Calculated properties

Formula; Symmetry; System; Method; Remark; Result
Na2YbCdSb2; Pmc21; electrons; r²SCAN with spin–orbit coupling; The undoped crystal's own electrons and holes change the coefficient by 10 μV/K or more up to 10²⁰ per cm³ at 300 K, up to 10²⁰ at 600 K and up to 10²¹ at 900 K, and the second set's often at heavier doping and lower temperature too. Those values hang on the overlap, and on giving electrons and holes the same relaxation time. r2SCAN can close a real gap. HSE06 gives these bands a gap of 0.68 eV; "S at carrier concentration 1e+18 cm⁻³ and T = 900 K -114 uV/K; S at carrier concentration 1e+19 cm⁻³ and T = 900 K -114 uV/K; S at carrier concentration 1e+20 cm⁻³ and T = 900 K -112 uV/K; S at carrier concentration 1e+21 cm⁻³ and T = 900 K -92 uV/K"
sodium octafluoroprotactinate(V) (Na3PaF8); I4/mmm; hole carriers; HSE06 with spin–orbit coupling; -; "S at carrier concentration 1e+18 cm⁻³ and T = 900 K 894 uV/K; S at carrier concentration 1e+19 cm⁻³ and T = 900 K 696 uV/K; S at carrier concentration 1e+20 cm⁻³ and T = 900 K 498 uV/K; S at carrier concentration 1e+21 cm⁻³ and T = 900 K 302 uV/K"
strontium dodecahydro-closo-dodecaborate (SrB12H12); P31c; electrons as charge carriers; r²SCAN with spin–orbit coupling; -; "S at carrier concentration 1e+18 cm⁻³ and T = 900 K -816 uV/K; S at carrier concentration 1e+19 cm⁻³ and T = 900 K -618 uV/K; S at carrier concentration 1e+20 cm⁻³ and T = 900 K -421 uV/K; S at carrier concentration 1e+21 cm⁻³ and T = 900 K -233 uV/K"
Ca3O7Ti2; I4/mmm; electrons as charge carriers; r²SCAN with spin–orbit coupling; -; "S at carrier concentration 1e+18 cm⁻³ and T = 900 K -650 uV/K; S at carrier concentration 1e+19 cm⁻³ and T = 900 K -452 uV/K; S at carrier concentration 1e+20 cm⁻³ and T = 900 K -256 uV/K; S at carrier concentration 1e+21 cm⁻³ and T = 900 K -80 uV/K"
MgSmTl; P-62m; electrons as charge carriers; r²SCAN with spin–orbit coupling; The undoped crystal's own electrons and holes change the coefficient by 10 μV/K or more up to 10²⁰ per cm³ at 300 K, up to 10²¹ at 600 K and up to 10²¹ at 900 K, and the second set's often at heavier doping and lower temperature too. Those values hang on the overlap, and on giving electrons and holes the same relaxation time. r2SCAN can close a real gap. In the DFT code and without spin-orbit coupling, HSE06 gives these bands no gap; "S at carrier concentration 1e+18 cm⁻³ and T = 900 K -22 uV/K; S at carrier concentration 1e+19 cm⁻³ and T = 900 K -23 uV/K; S at carrier concentration 1e+20 cm⁻³ and T = 900 K -33 uV/K; S at carrier concentration 1e+21 cm⁻³ and T = 900 K -74 uV/K"
NbSe2Cl2; P-1; holes; HSE06 with spin–orbit coupling; -; "S at carrier concentration 1e+18 cm⁻³ and T = 900 K 744 uV/K; S at carrier concentration 1e+19 cm⁻³ and T = 900 K 546 uV/K; S at carrier concentration 1e+20 cm⁻³ and T = 900 K 347 uV/K; S at carrier concentration 1e+21 cm⁻³ and T = 900 K 146 uV/K"
KZnB3O6; P-1; holes; HSE06 with spin–orbit coupling; -; "S at carrier concentration 1e+18 cm⁻³ and T = 900 K 808 uV/K; S at carrier concentration 1e+19 cm⁻³ and T = 900 K 610 uV/K; S at carrier concentration 1e+20 cm⁻³ and T = 900 K 411 uV/K; S at carrier concentration 1e+21 cm⁻³ and T = 900 K 214 uV/K"
As4Ni4Ti2Zr; Pm; electrons as charge carriers; r²SCAN with spin–orbit coupling; The undoped crystal's own electrons and holes change the coefficient by 10 μV/K or more up to 10²¹ per cm³ at 300 K, up to 10²¹ at 600 K and up to 10²¹ at 900 K, and the second set's often at heavier doping and lower temperature too. Those values hang on the overlap, and on giving electrons and holes the same relaxation time. r2SCAN can close a real gap. HSE06 gives these bands no gap; "S at carrier concentration 1e+18 cm⁻³ and T = 900 K -2 uV/K; S at carrier concentration 1e+19 cm⁻³ and T = 900 K -2 uV/K; S at carrier concentration 1e+20 cm⁻³ and T = 900 K -4 uV/K; S at carrier concentration 1e+21 cm⁻³ and T = 900 K -22 uV/K"
GaSnSr; P63/mmc; hole carriers; HSE06 with spin–orbit coupling; -; "S at carrier concentration 1e+18 cm⁻³ and T = 900 K -27 uV/K; S at carrier concentration 1e+19 cm⁻³ and T = 900 K -27 uV/K; S at carrier concentration 1e+20 cm⁻³ and T = 900 K -26 uV/K; S at carrier concentration 1e+21 cm⁻³ and T = 900 K -7 uV/K"
HoAl3; Pm-3m; holes; r²SCAN with spin–orbit coupling; The undoped crystal's own electrons and holes change the coefficient by 10 μV/K or more up to 10²¹ per cm³ at 300 K, up to 10²¹ at 600 K and up to 10²¹ at 900 K, and the second set's often at heavier doping and lower temperature too. Those values, of which some even have their sign reversed, hang on the overlap, and on giving electrons and holes the same relaxation time. r2SCAN can close a real gap. In the DFT code and without spin-orbit coupling, HSE06 gives these bands no gap; "S at carrier concentration 1e+18 cm⁻³ and T = 900 K -1 uV/K; S at carrier concentration 1e+19 cm⁻³ and T = 900 K -1 uV/K; S at carrier concentration 1e+20 cm⁻³ and T = 900 K -1 uV/K; S at carrier concentration 1e+21 cm⁻³ and T = 900 K -2 uV/K"
CsMo3Se3; P63/m; electrons as charge carriers; HSE06 with spin–orbit coupling; -; "S at carrier concentration 1e+18 cm⁻³ and T = 900 K -4 uV/K; S at carrier concentration 1e+19 cm⁻³ and T = 900 K -4 uV/K; S at carrier concentration 1e+20 cm⁻³ and T = 900 K -1 uV/K; S at carrier concentration 1e+21 cm⁻³ and T = 900 K -35 uV/K"
CoP3Si3; P21; electrons as charge carriers; r²SCAN with spin–orbit coupling; -; "S at carrier concentration 1e+18 cm⁻³ and T = 900 K -761 uV/K; S at carrier concentration 1e+19 cm⁻³ and T = 900 K -568 uV/K; S at carrier concentration 1e+20 cm⁻³ and T = 900 K -370 uV/K; S at carrier concentration 1e+21 cm⁻³ and T = 900 K -175 uV/K"
Ca2S4Sn; Pnma; electrons as charge carriers; r²SCAN with spin–orbit coupling; -; "S at carrier concentration 1e+18 cm⁻³ and T = 900 K -701 uV/K; S at carrier concentration 1e+19 cm⁻³ and T = 900 K -503 uV/K; S at carrier concentration 1e+20 cm⁻³ and T = 900 K -305 uV/K; S at carrier concentration 1e+21 cm⁻³ and T = 900 K -113 uV/K"
GeNaO4Y; Pnma; electrons as charge carriers; r²SCAN with spin–orbit coupling; -; "S at carrier concentration 1e+18 cm⁻³ and T = 900 K -537 uV/K; S at carrier concentration 1e+19 cm⁻³ and T = 900 K -340 uV/K; S at carrier concentration 1e+20 cm⁻³ and T = 900 K -159 uV/K"
GaInS5Sr2; Cmc21; electrons as charge carriers; HSE06 with spin–orbit coupling; -; "S at carrier concentration 1e+18 cm⁻³ and T = 900 K -621 uV/K; S at carrier concentration 1e+19 cm⁻³ and T = 900 K -424 uV/K; S at carrier concentration 1e+20 cm⁻³ and T = 900 K -235 uV/K; S at carrier concentration 1e+21 cm⁻³ and T = 900 K -90 uV/K"
AgCuIn2Se4; I-4; electrons as charge carriers; r²SCAN with spin–orbit coupling; The undoped crystal's own electrons and holes change the coefficient by 10 μV/K or more up to 10¹⁸ per cm³ at 600 K and up to 10¹⁹ at 900 K, and the second set's often at heavier doping and lower temperature too. Those values hang on the gap, and on giving electrons and holes the same relaxation time. r2SCAN usually makes a gap too narrow. HSE06 gives these bands a gap of 0.77 eV; "S at carrier concentration 1e+18 cm⁻³ and T = 900 K -90 uV/K; S at carrier concentration 1e+19 cm⁻³ and T = 900 K -106 uV/K"